crystal	space group	method	result
La$_{3}$Pt$_{2}$ZnIn$_{3}$	P$\bar{6}$2m	r2SCAN meta-GGA	unit cell volume 217.7 Å³; number of atoms in the cell 9
PmAlSi	I4$_{1}$md	r2SCAN meta-GGA	unit cell volume (Z = 4) 255.7 Å³
LaBiMn2O6	Pmc21	r2SCAN+U	unit-cell volume (20 atoms) 245.4 Å³; volume per atom 12.27 Å³
Ta$_{2}$VMo$_{2}$	R$\bar{3}$m	GGA-PBEsol	unit cell volume (hexagonal axes, Z = 3) 235.6 Å³; volume per atom 15.71 Å³
Ga$_{4}$SbAs$_{3}$	P$\bar{4}$3m	GGA-PBEsol	volume of the conventional unit cell 193.3 Å³; number of atoms in the cell 8
BaHg$_{2}$	Imma	r2SCAN meta-GGA	unit-cell volume 377.8 Å³; number of atoms in the cell 12
Si$_{3}$Ge	P$\bar{4}$m2	GFN1-xTB (tight binding)	unit-cell volume 90.23 Å³; number of formula units Z 1
USn$_{2}$S$_{4}$	Pbam	r2SCAN+rVV10	unit cell volume (Z = 2) 401.7 Å³; volume per atom 28.69 Å³